First-principles data

We ran r2SCAN meta-GGA on ZrIrAs (space group Imm2, No. 44) and found that its average interband dielectric loss factor ε″ over the 800–2500 nm band is 26.
When LaNi2As2 (space group P4/nmm, No. 129) is calculated with r2SCAN meta-GGA, the average interband dielectric loss factor ε″ over the 800–2500 nm band is 32.
We ran r2SCAN meta-GGA on Co4ZnAl5 (space group P4/mmm, No. 123) and found that its average interband dielectric loss factor ε″ over the 800–2500 nm band is 37.
When LaMnCuSi2 (space group I-4m2, No. 119) is calculated with r2SCAN meta-GGA, the average interband dielectric loss factor ε″ over the 800–2500 nm band is 19.
We ran r2SCAN meta-GGA on CoSi4 (space group P3_121, No. 152) and found that its average interband dielectric loss factor ε″ over the 800–2500 nm band is 28.
When Ag2Au4In (space group I4/mmm, No. 139) is calculated with r2SCAN meta-GGA, the average interband dielectric loss factor ε″ over the 800–2500 nm band is 35.
We ran r2SCAN meta-GGA on CrMn6P4 (space group P-6m2, No. 187) and found that its average interband dielectric loss factor ε″ over the 800–2500 nm band is 32.
We ran r2SCAN meta-GGA on Hf2Mo3Si4 (space group P2_1/c, No. 14) and found that its average interband dielectric loss factor ε″ over the 800–2500 nm band is 42.